Calculated properties

r2SCAN run on gamma2-Mn5Al8 [R3m] finished: PDOS(E_F) of manganese 3d orbitals per eV per atom of Mn = 0.62, PDOS(E_F) of aluminum 3p orbitals per eV per atom of Al = 0.18
r2SCAN run on Y3Ir8B6 [Fmmm] finished: PDOS(E_F) of yttrium 4d orbitals per eV per atom of Y = 0.36, PDOS(E_F) of iridium 5d orbitals per eV per atom of Ir = 0.11, PDOS(E_F) of boron 2p orbitals per eV per atom of B = 0.064
r2SCAN run on La2FeIrSi4 [Amm2] finished: PDOS(E_F) of lanthanum 5d orbitals per eV per atom of La = 0.51, PDOS(E_F) of lanthanum 4f orbitals per eV per atom of La = 0.084, PDOS(E_F) of iron 3d orbitals per eV per atom of Fe = 0.97, PDOS(E_F) of iridium 5d orbitals per eV per atom of Ir = 0.32, PDOS(E_F) of silicon 3p orbitals per eV per atom of Si = 0.17
r2SCAN run on Y3MgAg4 [P4/mmm] finished: PDOS(E_F) of yttrium 4d orbitals per eV per atom of Y = 1.08, PDOS(E_F) of silver 4d orbitals per eV per atom of Ag = 0.059